crystal; symmetry; functional; remark; result
ZrTiSi4B8H32F16; C222, no. 21; r²SCAN+rVV10; -; "volume of the unit cell 1345 Å³; number of formula units Z 2"
RhAcH6; R-3m, no. 166; sX-LDA; -; "conventional cell volume (hexagonal axes) 230.0 Å³; number of formula units Z 3"
rock-salt strontia; -; r²SCAN0; -; "conventional cell volume 135.5 Å³; number of atoms in the cell 8"
Ni2ZrSb2; I4/mmm, no. 139; WC; -; volume of the conventional unit cell (Z = 2) 181.2 Å³
InLaSrO4; Pca21, no. 29; DFT-HSE06; -; "cell volume (Z = 4) 436.0 Å³; volume per atom 15.57 Å³"
Zn2HgSeTe2; P3m1, no. 156; CHGNet 0.3.0 (machine-learned potential); doubtful: it relaxed to a cell whose proportions differ from the given one's by over 8%; "unit cell volume 176.5 Å³; number of formula units Z 1"
ZnCdAl4O8; Amm2; SevenNet-0 (machine-learned potential); -; "unit cell volume 262.6 Å³; number of formula units Z 2; volume per atom 9.379 Å³"
Ga3In5Ba2; P-4m2, no. 115; PET-OMAD-S (machine-learned potential); -; "cell volume V 263.9 Å³; number of formula units Z 1"
VSr2AlO6; P4/mmm, no. 123; PET-MAD-S 1.6 (machine-learned potential); -; unit cell volume (10 atoms) 110.1 Å³
Al2CuRu; P63mc, no. 186; TM; -; volume of the conventional unit cell (8 atoms) 113.5 Å³
Na2CsF3; Immm, no. 71; DFT-HSE06; -; "unit-cell volume 213.1 Å³; number of formula units Z 2; volume per atom 17.76 Å³"
HfNiBi2O6; R3, no. 146; DFT-r2SCAN; -; "unit cell volume (hexagonal axes) 399.6 Å³; number of atoms in the cell 30; volume per atom 13.32 Å³"
Sn2Ir2SrBa; P4/nmm, no. 129; DFT-r2SCAN; -; "conventional cell volume 328.1 Å³; number of formula units Z 2"
cesium fluorosilicate (Cs2SiF6); Fm-3m, no. 225; DFT-r2SCAN; -; cell volume V (Z = 4) 701.3 Å³
Mn2CrGeS6; R3; SevenNet-0 (machine-learned potential); -; unit cell volume (hexagonal axes, 30 atoms) 531.5 Å³
WPd2Pt; I4/mmm; MACE-MPA-0 (machine-learned potential); -; "unit-cell volume (Z = 2) 122.4 Å³; volume per atom 15.30 Å³"
Fe3Sb2; C2/m; r²SCAN+rVV10; -; "cell volume 1939 Å³; number of atoms in the cell 100"
Pb2Mg4Cs; R-3m, no. 166; DFT-r2SCAN; -; conventional cell volume (hexagonal axes, Z = 3) 670.5 Å³
InAu4Y; Cmmm, no. 65; BLYP; -; cell volume (12 atoms) 257.4 Å³
TiYSe; P4/nmm, no. 129; MACE-MPA-0 (machine-learned potential); -; "cell volume V 136.1 Å³; number of formula units Z 2"
PuNa2Cs2S4; C2/m, no. 12; r²SCAN+rVV10; -; "cell volume 511.0 Å³; number of formula units Z 2"
half-Heusler RuTaSb; -; DFT-r2SCAN; -; "volume of the unit cell 233.5 Å³; number of formula units Z 4; volume per atom 19.46 Å³"
Zr7Hf; Immm, no. 71; DFT-PBEsol; -; conventional cell volume (16 atoms) 354.7 Å³
cubic BaZrO3; Pm-3m; PET-MAD (a learned potential that was trained on r²SCAN), at its own relaxed structure and not DFT's; -; cell volume (Z = 1) 74.20 Å³